DFT-r2SCAN gives chalcopyrite cadmium silicon arsenide a volume of the unit cell (Z = 4) of 383.0 Å³.

r2SCAN+rVV10 predicts that CsCl-type LuPd (Pm-3m) has a volume of the unit cell (2 atoms) of 39.26 Å³.